First-principles data

* I₆SbTlV [P312]: r2SCAN+U+rVV10 field gradient Vzz (Sb) 1.13 ×10²¹ V/m², field gradient's asymmetry (Sb) 0.14, quadrupole coupling size (Sb) 14.8 MHz, highest NQR line (Sb) 4.44 MHz, field gradient Vzz (I) -33.4 ×10²¹ V/m², field gradient's asymmetry (I) 0.88
* BaLa5Bi6 [C2/m]: r2SCAN+rVV10 field gradient Vzz (Ba) 0.32 ×10²¹ V/m², field gradient's asymmetry (Ba) 0.39, quadrupole coupling size (Ba) 1.80 MHz, highest NQR line (Ba) 0.922 MHz
* delafossite AgO₂Sc [R3̄m]: DFT-r2SCAN field gradient Vzz (Ag) -19.3 ×10²¹ V/m², field gradient's asymmetry (Ag) 0.00, field gradient Vzz (Sc) 3.73 ×10²¹ V/m², field gradient's asymmetry (Sc) 0.00, quadrupole coupling size (Sc) 19.9 MHz, highest NQR line (Sc) 4.26 MHz
* KLiHg2F8 [P-1]: DFT-r2SCAN field gradient Vzz (K) -2.14 ×10²¹ V/m², field gradient's asymmetry (K) 0.67, quadrupole coupling size (K) 3.12 MHz, highest NQR line (K) 1.67 MHz, field gradient Vzz (Li) 0.065 ×10²¹ V/m², field gradient's asymmetry (Li) 0.70
* AuGaU [P6₃/mmc]: DFT-r2SCAN field gradient Vzz (Ga) 3.82 ×10²¹ V/m², field gradient's asymmetry (Ga) 0.13, quadrupole coupling size (Ga) 15.8 MHz, highest NQR line (Ga) 7.93 MHz
* AsGePd₄ [Pnma]: DFT-r2SCAN field gradient Vzz (Ge) 1.75 ×10²¹ V/m², field gradient's asymmetry (Ge) 0.73, quadrupole coupling size (Ge) 8.31 MHz, highest NQR line (Ge) 1.32 MHz, field gradient Vzz (As) -6.21 ×10²¹ V/m², field gradient's asymmetry (As) 0.89
* ErO₄V [I4₁/a]: DFT-r2SCAN field gradient Vzz (V) 5.34 ×10²¹ V/m², field gradient's asymmetry (V) 0.00, quadrupole coupling size (V) 6.72 MHz, highest NQR line (V) 1.44 MHz, field gradient Vzz (O) 3.14 ×10²¹ V/m², field gradient's asymmetry (O) 0.56
* C17H15ClO [P-1]: r2SCAN+rVV10 field gradient Vzz (O) -17.3 ×10²¹ V/m², field gradient's asymmetry (O) 0.13, quadrupole coupling size (O) 10.7 MHz, highest NQR line (O) 3.20 MHz, field gradient Vzz (Cl) 33.9 ×10²¹ V/m², field gradient's asymmetry (Cl) 0.13
* BaCsF₆Hg [Imma]: DFT-r2SCAN field gradient Vzz (Cs) 5.41 ×10²¹ V/m², field gradient's asymmetry (Cs) 0.99, quadrupole coupling size (Cs) 0.449 MHz, highest NQR line (Cs) 0.086 MHz, field gradient Vzz (Ba) -13.4 ×10²¹ V/m², field gradient's asymmetry (Ba) 0.41
* K2CuNbS4 [Fddd]: r2SCAN+rVV10 field gradient Vzz (K) 0.72 ×10²¹ V/m², field gradient's asymmetry (K) 0.47, quadrupole coupling size (K) 1.05 MHz, highest NQR line (K) 0.543 MHz, field gradient Vzz (Cu) -1.55 ×10²¹ V/m², field gradient's asymmetry (Cu) 0.51
* At₂FRb [P4/mmm]: r2SCAN+rVV10 field gradient Vzz (Rb) 2.66 ×10²¹ V/m², field gradient's asymmetry (Rb) 0.00, quadrupole coupling size (Rb) 8.59 MHz, highest NQR line (Rb) 4.29 MHz, field gradient Vzz (At) 279 ×10²¹ V/m², field gradient's asymmetry (At) 0.00
* ScYZn₄ [P6/mmm]: DFT-r2SCAN field gradient Vzz (Y) -5.41 ×10²¹ V/m², field gradient's asymmetry (Y) 0.00, field gradient Vzz (Sc) -0.63 ×10²¹ V/m², field gradient's asymmetry (Sc) 0.00, quadrupole coupling size (Sc) 3.33 MHz, highest NQR line (Sc) 0.714 MHz